At the r²SCAN level, Cs2H2SiP4O14 in P-1, #2 shows a calculated least direct gap of 6.04 eV.